Simulation summary

ScTh2La(111) surface (P4/mmm) by r2SCAN → adsorption energy of intact CH4 (r²SCAN) -0.13 eV